Calculated properties

r2SCAN meta-GGA run on wurtzite CuH finished: unit-cell volume (Z = 2) = 31.64 Å³, volume per atom = 7.910 Å³
DFT (PBEsol) run on Pb2ZrTiO6 in P4mm, #99 finished: unit-cell volume = 135.3 Å³, number of atoms in the cell = 10, volume per atom = 13.53 Å³
r2SCAN meta-GGA run on InGaAl2N4 in P3m1, #156 finished: unit-cell volume = 95.19 Å³, number of formula units Z = 1
rVV10 run on SnHfTa2S8 in P2/m finished: unit-cell volume = 263.7 Å³, number of atoms in the cell = 12, volume per atom = 21.98 Å³